[PBE] CoNi2Be4B3 (space group Cmc21): volume of the unit cell = 326.0 Å³, number of formula units Z = 4